Computed values

With r²SCAN, we obtain for monoclinic Na2CuF6 (P21/c, No. 14) a minimum copper–fluorine bond distance d_min of 1.76 Å and a minimum sodium–fluorine bond distance d_min of 2.30 Å. With r2SCAN+rVV10, we obtain for monoclinic CoNbTe2 (P21/c, No. 14) a NN Co–Co separation of 2.50 Å, a minimum cobalt–tellurium bond distance d_min of 2.54 Å and a minimum cobalt–niobium bond distance d_min of 2.64 Å. With r²SCAN, we obtain for orthorhombic La5MgZn6 (Immm, No. 71) a minimum magnesium–zinc bond distance d_min of 2.95 Å and a minimum lanthanum–zinc bond distance d_min of 3.10 Å. With r2SCAN+rVV10, we obtain for monoclinic K2TlPaS4 (P2/m, No. 10) a minimum protactinium–sulfur bond distance d_min of 2.55 Å, a minimum potassium–sulfur bond distance d_min of 3.07 Å and a minimum thallium–sulfur bond distance d_min of 3.09 Å. With r²SCAN, we obtain for triclinic Li3Ta3TeO12 (P1, No. 1) a minimum tantalum–oxygen bond distance d_min of 1.89 Å, a minimum tellurium–oxygen bond distance d_min of 1.90 Å and a minimum lithium–oxygen bond distance d_min of 1.99 Å. Calculations on orthorhombic Y3ScP4 (Cmmm, No. 65) with r²SCAN yield a minimum scandium–phosphorus bond distance d_min of 2.74 Å and a minimum yttrium–phosphorus bond distance d_min of 2.80 Å. Calculations on hexagonal Sm3FeGaS7 (P63, No. 173) with r²SCAN yield a minimum gallium–sulfur bond distance d_min of 2.24 Å, a minimum iron–sulfur bond distance d_min of 2.49 Å and a minimum samarium–sulfur bond distance d_min of 2.81 Å. Calculations on orthorhombic VP4O12 (Pbcn, No. 60) with r2SCAN+U yield a minimum phosphorus–oxygen bond distance d_min of 1.45 Å and a minimum vanadium–oxygen bond distance d_min of 1.84 Å. Calculations on tetragonal Sr2FeNbO6 (I4/m, No. 87) with r2SCAN+U yield a minimum niobium–oxygen bond distance d_min of 1.98 Å, a minimum iron–oxygen bond distance d_min of 2.02 Å and a minimum strontium–oxygen bond distance d_min of 2.62 Å. With r²SCAN, we obtain for orthorhombic Sr3Ge4 (Immm, No. 71) a NN Ge–Ge separation of 2.57 Å and a minimum strontium–germanium bond distance d_min of 3.23 Å. With r²SCAN, we obtain for tetragonal PdSO4 (P42/m, No. 84) a minimum sulfur–oxygen bond distance d_min of 1.48 Å and a minimum palladium–oxygen bond distance d_min of 2.02 Å. Calculations on tetragonal LaNbRu2 (P4/mmm, No. 123) with r²SCAN yield a minimum niobium–ruthenium bond distance d_min of 2.69 Å and a minimum lanthanum–ruthenium bond distance d_min of 3.16 Å. Calculations on orthorhombic Sc6Co2Zn (Immm, No. 71) with r²SCAN yield a NN Co–Co separation of 2.20 Å, a minimum scandium–cobalt bond distance d_min of 2.52 Å and a minimum scandium–zinc bond distance d_min of 2.81 Å. With r²SCAN, we obtain for triclinic KBiCu2S3 (P-1, No. 2) a minimum copper–sulfur bond distance d_min of 2.25 Å, a minimum bismuth–sulfur bond distance d_min of 2.58 Å and a minimum potassium–sulfur bond distance d_min of 3.17 Å. With r2SCAN+rVV10, we obtain for monoclinic Ba4AsSBr2 (P2/m, No. 10) a minimum barium–sulfur bond distance d_min of 3.17 Å, a minimum barium–arsenic bond distance d_min of 3.18 Å and a minimum barium–bromine bond distance d_min of 3.40 Å. Calculations on hexagonal Ca5FePb3 (P63/mcm, No. 193) with r²SCAN yield a minimum calcium–iron bond distance d_min of 3.13 Å, a minimum calcium–lead bond distance d_min of 3.19 Å and a NN Ca–Ca separation of 3.41 Å.